- NaCuMnTeSe (space group P3m1, trigonal), 3/3 SL: PBEsol+DMFT highest long-lived on-site d-electron moment in the paramagnetic (PM) phase 4.799 Bohr magnetons, maximum equal-time d-shell moment 4.821 Bohr magnetons
- Fe2Pt5Ni7 (space group P4/mmm, tetragonal), zinc-for-nickel substitution (site 3 of 4), doped with 14.3% zinc: PBEsol+DMFT highest long-lived on-site d-electron moment in the paramagnetic (PM) phase 2.551 Bohr magnetons, maximum equal-time d-shell moment 2.764 Bohr magnetons
- InCuFe2S4 (space group I-42m, tetragonal), ε_biax = +1.5% in the (001) plane, all other strains zero: PBEsol+DMFT highest long-lived on-site d-electron moment in the paramagnetic (PM) phase 2.994 Bohr magnetons, maximum equal-time d-shell moment 3.117 Bohr magnetons
- MgPd3Ni2 (space group P-3m1): PBEsol+DMFT highest long-lived on-site d-electron moment in the paramagnetic (PM) phase 0.849 Bohr magnetons, maximum equal-time d-shell moment 1.039 Bohr magnetons
- PbTiS2Se2 (space group P3m1, trigonal): PBEsol+DMFT highest long-lived on-site d-electron moment in the paramagnetic (PM) phase 0.000 Bohr magnetons, maximum equal-time d-shell moment 1.430 Bohr magnetons, quasiparticle mass renormalisation 1.005
- Cs2MoOCl5 (space group I4mm, tetragonal): PBEsol+DMFT highest long-lived on-site d-electron moment in the paramagnetic (PM) phase 0.937 Bohr magnetons, maximum equal-time d-shell moment 1.735 Bohr magnetons
- double perovskite LiLa2RuO6: PBEsol+DMFT highest long-lived on-site d-electron moment in the paramagnetic (PM) phase 2.320 Bohr magnetons, maximum equal-time d-shell moment 2.645 Bohr magnetons
- TaVSn2Se8 (space group P-1, triclinic): PBEsol+DMFT highest long-lived on-site d-electron moment in the paramagnetic (PM) phase 1.813 Bohr magnetons, maximum equal-time d-shell moment 2.327 Bohr magnetons